We ran r²SCAN on Br2 Cl3 Na5 (R-3m) (temperature: 300) and found that its LTC in the direction of easiest heat flow at 300 K from the phonon Boltzmann equation at the r2SCAN level is 2.20 W/(m K), its isotopically pure average lattice thermal conductivity at 300 K (r2SCAN, BTE) is 2.00 W/(m K), its Γ_4ph/Γ_total of heat-carrying phonons at 300 K (r2SCAN, BTE) is 20 % and its cutoff MFP giving half of the total lattice thermal conductivity at 300 K by the BTE with the r2SCAN meta-GGA is 7.5 nm.

When NaZnSb (sodium zinc antimonide) (Pnma) (temperature: 300) is calculated with r²SCAN, the LTC in the direction of easiest heat flow at 300 K from the phonon Boltzmann equation at the r2SCAN level is 1.84 W/(m K), the lattice thermal conductivity along the least conductive direction at 300 K (BTE, r2SCAN) is 1.02 W/(m K), the κL,max/κL,min at 300 K (r2SCAN, BTE) is 1.80, the isotopically pure average lattice thermal conductivity at 300 K (r2SCAN, BTE) is 1.57 W/(m K), the average phonon linewidth-to-frequency ratio at 300 K from the Boltzmann transport equation with r2SCAN is 2.8 % and the cutoff MFP giving half of the total lattice thermal conductivity at 300 K by the BTE with the r2SCAN meta-GGA is 10.4 nm.

When K1 Rb1 Se3 (Cmc21) (temperature: 300) is calculated with r²SCAN, the LTC in the direction of easiest heat flow at 300 K from the phonon Boltzmann equation at the r2SCAN level is 0.62 W/(m K), the lattice thermal conductivity along the least conductive direction at 300 K (BTE, r2SCAN) is 0.49 W/(m K), the κL,max/κL,min at 300 K (r2SCAN, BTE) is 1.26, the isotopically pure average lattice thermal conductivity at 300 K (r2SCAN, BTE) is 0.54 W/(m K), the r2SCAN average phonon linewidth-to-frequency ratio at 300 K is 5.5 % and the off-diagonal share of κ_lat at 300 K with the r2SCAN meta-GGA is 22 %.

When Ba1 S9 Zn8 (P-4m2) (temperature: 300) is calculated with r²SCAN, the LTC in the direction of easiest heat flow at 300 K from the phonon Boltzmann equation at the r2SCAN level is 7.85 W/(m K), the isotopically pure average lattice thermal conductivity at 300 K (r2SCAN, BTE) is 7.10 W/(m K), the Γ_4ph/Γ_total of heat-carrying phonons at 300 K (r2SCAN, BTE) is 9 % and the cutoff MFP giving half of the total lattice thermal conductivity at 300 K by the BTE with the r2SCAN meta-GGA is 64.2 nm.

As measured, GaN (P63mc) has a thermal conductivity of 2 W/(cm K), or 200 W/(m K) (single crystal, 1e+18 carriers per cm³, in the basal plane, 298 K, n-type, laser flash). When β-gallium nitride (temperature: 300) is calculated with r²SCAN, the LTC in the direction of easiest heat flow at 300 K from the phonon Boltzmann equation at the r2SCAN level is 223.96 W/(m K), the isotopically pure average lattice thermal conductivity at 300 K (r2SCAN, BTE) is 322.69 W/(m K), the Γ_4ph/Γ_total of heat-carrying phonons at 300 K (r2SCAN, BTE) is 6 %, the cutoff MFP giving half of the total lattice thermal conductivity at 300 K by the BTE with the r2SCAN meta-GGA is 291.3 nm, the a-axis lattice thermal conductivity at 300 K (r2SCAN, phonon BTE) is 223.96 W/(m K) and the κ_lat,b (300 K, BTE, r2SCAN) is 223.96 W/(m K).

When Cu4 Te4 Ti1 (P-43m) (temperature: 300) is calculated with r²SCAN, the LTC in the direction of easiest heat flow at 300 K from the phonon Boltzmann equation at the r2SCAN level is 5.01 W/(m K), the isotopically pure average lattice thermal conductivity at 300 K (r2SCAN, BTE) is 5.05 W/(m K), the Γ_4ph/Γ_total of heat-carrying phonons at 300 K (r2SCAN, BTE) is 12 %, the cutoff MFP giving half of the total lattice thermal conductivity at 300 K by the BTE with the r2SCAN meta-GGA is 135.7 nm, the a-axis lattice thermal conductivity at 300 K (r2SCAN, phonon BTE) is 5.01 W/(m K) and the κ_lat,b (300 K, BTE, r2SCAN) is 5.01 W/(m K).

We ran r²SCAN on B1 O3 Rh1 (R-3c) (temperature: 300) and found that its LTC in the direction of easiest heat flow at 300 K from the phonon Boltzmann equation at the r2SCAN level is 65.59 W/(m K), its isotopically pure average lattice thermal conductivity at 300 K (r2SCAN, BTE) is 63.44 W/(m K), its Γ_4ph/Γ_total of heat-carrying phonons at 300 K (r2SCAN, BTE) is 3 % and its cutoff MFP giving half of the total lattice thermal conductivity at 300 K by the BTE with the r2SCAN meta-GGA is 154.3 nm.

When Ba1 Ga2 Te4 (Cccm) (temperature: 300, grain: 50) is calculated with r²SCAN, the LTC in the direction of easiest heat flow at 300 K from the phonon Boltzmann equation at the r2SCAN level is 2.44 W/(m K), the lattice thermal conductivity along the least conductive direction at 300 K (BTE, r2SCAN) is 1.05 W/(m K), the κL,max/κL,min at 300 K (r2SCAN, BTE) is 2.32, the isotopically pure average lattice thermal conductivity at 300 K (r2SCAN, BTE) is 1.58 W/(m K), the average phonon linewidth-to-frequency ratio at 300 K from the Boltzmann transport equation with r2SCAN is 1.5 % and the fraction of the phonon thermal conductivity carried by interband tunneling at 300 K (r2SCAN BTE) is 5 %.